Simulation summary

| Formula | Space group | Functional | Result |
|---|---|---|---|
| Au$_3$GaBi$_2$ | I4/mmm | OFR2 | unit cell volume 277.7 Å³; number of formula units Z 2; volume per atom 23.14 Å³ |
| GdY$_2$Zn$_6$Al$_6$ | Fmmm | MACE-MPA-0 (machine-learned potential) | cell volume V (60 atoms) 1123 Å³ |
| Si$_2$Se | P2$_1$/m | LDA | cell volume 130.6 Å³; number of atoms in the cell 6; volume per atom 21.76 Å³ |
| CaGaGe | C2/m | r2SCAN | volume of the unit cell 258.7 Å³; number of formula units Z 4 |